First-principles data

compound & space group & case & measured & theory & remark & result \\
\hline
hexagonal NaAuTe & P6$_{3}$/mmc & - & - & r2SCAN+rVV10 & - & optical absorption per unit volume of a small spherical particle in water between 400 and 700 nm 5.9 μm²/μm³; optical absorption per unit volume of a small spherical particle in water between 700 and 1350 nm 4.5 μm²/μm³ \\
orthorhombic CuAu$_{4}$Sn & Pmmm & - & - & DFT-r2SCAN & - & width of the photon-energy range with hyperbolic dispersion 0.00 eV; average interband dielectric loss factor ε″ over the 800–2500 nm band 50 \\
tetragonal Cs$_{5}$Au$_{4}$At & I4/m & - & - & DFT-r2SCAN & - & mean atomic volume 51 Å³ per atom \\
hexagonal Ca$_{3}$Ag$_{3}$AsP$_{2}$ & P$\bar{6}$2m & - & - & DFT-r2SCAN & - & electric field gradient (EFG) V$_{zz}$ at calcium nuclei 1.04 ×10²¹ V/m²; EFG asymmetry (Ca) 0.35; absolute value of eQV_zz/h at the calcium nucleus 1.02 MHz; frequency of the uppermost Ca NQR line 0.216 MHz; electric field gradient (EFG) V$_{zz}$ at silver nuclei 3.83 ×10²¹ V/m²; EFG asymmetry (Ag) 0.23 \\
tetragonal MgCrPt$_{6}$ & P4/mmm & - & - & DFT-r2SCAN & - & enthalpy of formation -0.5 eV atom⁻¹ \\
triclinic Ag$_{2}$AsPSe$_{4}$ & P1 & - & - & DFT-r2SCAN & signs depend on the cell's orientation & SHG coefficient d$_{22}$ 48.9 pm/V; SHG coefficient d$_{14}$ 37.1 pm/V; SHG coefficient d$_{11}$ 35.5 pm/V; SHG coefficient d$_{31}$ -28.9 pm/V; SHG coefficient d$_{33}$ 23.6 pm/V; SHG coefficient d$_{13}$ 22.3 pm/V \\
Sc2Mg2PdPt2Zn & P-4m2 & - & - & DFT-r2SCAN & - & ε$_{1}$ at 633 nm -8.9; ε$_{2}$ at 633 nm 6.9 \\
monoclinic Pd$_{5}$Sn$_{7}$ & C2 & - & - & DFT-r2SCAN & - & plasma energy ħω_p 4.47 eV; root mean square (RMS) electron velocity on the Fermi surface 7.10 ×10⁵ m/s; interconnect figure of merit ρλ 19.0 ×10⁻¹⁶ Ω m²; minimum plasma frequency 3.06 eV; ħω_p (max) 5.91 eV; ρλ product along the best axis 11.5 ×10⁻¹⁶ Ω m² \\
Mg2GeO4 & Pnma & interstitial O & - & r2SCAN with HSE06 band edges & - & free-to-bound emission linewidth at room temperature (hole capture in charge state -2) 0.73 eV \\
cubic Cs$_{2}$MnF$_{6}$ & Fm$\bar{3}$m & - & density 4.068 g/cm³ (K2PtCl6 type, X-ray density) & r2SCAN+U & - & modulus of elasticity in shear 7.2 GPa; elastic modulus (E) 19.1 GPa; transverse contraction ratio 0.33; density 4.03 g/cc; bulk modulus under hydrostatic loading 18.8 GPa; A$_{U}$ 0.04 \\
monoclinic Cs$_{3}$HfF$_{7}$ & Cm & - & - & r2SCAN shifted to the HSE06 gap & - & direct-transition absorption onset at α = 1 × 10⁴ cm⁻¹ 8.31 eV; calculated absorption onset relative to the band gap 0.71 eV; direct-transition absorption onset at α = 10 × 10⁴ cm⁻¹ 9.53 eV; coefficient of direct absorption for 589 nm light 0.00 per μm; theoretical maximum power conversion efficiency of a 0.5 μm thick solar cell from direct absorption 0.0 % \\
cubic Fe$_{3}$Ga & Pm$\bar{3}$n & - & - & DFT-r2SCAN & - & unscreened Drude ħω_p 6.19 eV; lowest plasmon energy 19.04 eV; −ε$_{1}$/ε$_{2}$ at 633 nm 0.37; percentage of solar radiation absorbed by an opaque slab 35 %; fraction of daylight transmitted by a 10-nm-thick film 23 %; average interband dielectric loss factor ε″ over the 800–2500 nm band 26 \\
triclinic LiNi$_{7}$O$_{8}$ & P$\bar{1}$ & double counting: following, bands: r2scan, kelvin: 600 & - & r2SCAN+DMFT at 600 K with no U on the anions, paramagnetic, with an assumed rate for phonons & - & DMFT-calculated dc resistivity in the PM phase at 600 K 381 μΩ-cm; paramagnetic DMFT Seebeck coefficient at 600 K 55 μV K⁻¹ \\
NaPO3 & P-1 & - & - & DFT-r2SCAN & - & vibrational free energy at 50 K 89 meV/atom; vibrational free energy at 100 K 87 meV/atom; vibrational free energy at 200 K 78 meV/atom; vibrational free energy at 298 K 63 meV/atom; vibrational free energy at 600 K -17 meV/atom; vibrational free energy at 1000 K -174 meV/atom \\
cubic Sr$_{2}$Ca$_{6}$Ru & Fm$\bar{3}$m & - & - & DFT-r2SCAN & - & Im ε$_{inter}$ at ħω = 3 eV 3.0; Im ε$_{inter}$ at ħω = 5 eV 1.4 \\
YGa$_{2}$/AlN(0001) stack & - & - & - & r2SCAN with HSE06 band edges & this method failed its lab check & n-type Schottky barrier height 2.32 eV; p-type Schottky barrier height 3.29 eV \\
alpha-HgS & - & under +2.25% shear between [0001] and [1$\bar{1}$00] & unstrained HgS (red, P3121): band gap 2.07 eV & HSE06+D3 & - & calculated band gap E$_{g}$ 2.6 eV \\
monoclinic Ti$_{2}$ZrMoSe$_{8}$ & C2/m & ultrathin sheet, 1 ML & - & DFT-r2SCAN & - & work function φ 5.6 eV \\
Ia-3 In2O3(100) on Fm-3m PrN(100) & - & - & - & r2SCAN+rVV10 & - & minimum atom–atom distance between film and substrate 2.08 Å \\
tetragonal ThSbSe & P4/nmm & - & - & r2SCAN+rVV10 & - & worst-axis ρ$_{0λ}$ 104 ×10⁻¹⁶ Ω m² \\
tetragonal SrTiN$_{2}$ & P4/nmm & $\mathrm{N_{i}}$ center, growth conditions giving the lowest defect formation energy & - & r2SCAN with HSE06 band edges & - & ΔH$_{f}$ (E$_{F}$ = E$_{VBM}$ + E$_{g}$/2) 2.50 eV \\
tetragonal Ca$_{3}$BN$_{3}$ & P4/mmm & - & - & DFT-r2SCAN & - & CBM effective mass 0.42 m0 \\
rhombohedral Ca$_{3}$SeO$_{6}$ & R$\bar{3}$ & - & - & DFT-r2SCAN & - & root-mean-square displacement of Ca along one axis at 298 K 0.075 Å; root-mean-square displacement of Se along one axis at 298 K 0.059 Å; root-mean-square displacement of O along one axis at 298 K 0.081 Å \\
orthorhombic ordered Mg$_{0.5}$Zn$_{0.5}$Se & Pmn2$_{1}$ & - & - & GW (G0W0@r2SCAN) & - & calculated band gap E$_{g}$ 3.6 eV \\